Calculated properties

When B6Ba7O18Sn (R-3) (at T = 300 K) is calculated with r2SCAN, the 50% thermal conductivity accumulation frequency at 100 nm grain size is 41 1/cm and the 90% thermal conductivity accumulation frequency at 100 nm grain size is 136 1/cm.
When Ag2GeTe4Zn (I-4) is calculated with r²SCAN+rVV10, the G is 16 GPa and the E is 44 GPa.
When As2SSe2 (C2/m) is calculated with r²SCAN+rVV10 shifted to the HSE06 gap, the computed absorption onset relative to the band gap is 0.15 eV, the direct absorption edge (α = 10 μm⁻¹) is 1.94 eV, the direct contribution to the absorption coefficient at 589 nm is 19 per μm and the maximum theoretical PV efficiency for a 0.5-micrometer-thick absorber (direct absorption only) is 28.9 %.
We ran r2SCAN on FeNi6Cu (P4/mmm) and found that its ε′(633 nm) is -15 and its absorptive part ε_2 of the complex permittivity for 633 nm light is 25.
We ran r2SCAN on AgPd2Sb2 (C2/m) and found that its reflectivity at 450 nm is 57 %, its reflectivity at 550 nm is 62 %, its reflectivity at 633 nm is 68 % and its reflectivity at 650 nm is 68 %.
We ran r2SCAN on Cs2LuScTe4 (R-3m) and found that its elastic modulus C33 is 61.06 GPa, its elastic modulus C44 is 20.21 GPa, its polycrystalline Poisson's ratio ν (Hill average) is 0.249, its polycrystalline longitudinal sound velocity is 3.172 km/s, its polycrystalline transverse sound velocity is 1.834 km/s and its Debye temperature (elastic) is 181.3 K.
We ran r2SCAN on Te2O5 (P21) and found that its refractive index n for polarisation along θ = 56° from z, φ = 0° from x is 1.920, its refractive index for light polarized along the b axis is 2.075 and its refractive index n for polarisation along θ = 34° from z, φ = 180° from x is 2.198.
We ran r2SCAN on a neutral Ni-on-Hf antisite in Hf3Zr3NiSb2 (P31m) (27-atom cell, from the pure elements) and found that its E_f is 1.3 eV.